## SnCoAs in P2$_1$/c
r2SCAN results
V/N: 17.9 Å³/atom

## Ni$_4$Ca$_2$Ge$_3$ in Cmce
HSE06 results
calculated band-gap energy: 0.00 eV

## NpBi in Fm-3m
r2SCAN+rVV10 results
lowest plasmon energy: 10.67 eV
percentage of solar radiation absorbed by an opaque slab: 60 %
luminous transmittance of a 10 nm thick film: 36 %
⟨ε$_2$^inter⟩ (800–2500 nm): 13

## Mn$_2$Rb$_3$Cl$_2$F$_5$ in I4/mmm
r2SCAN+U results
abs(C$_Q$) for Cl: 12.0 MHz
frequency of the uppermost Cl NQR line: 6.02 MHz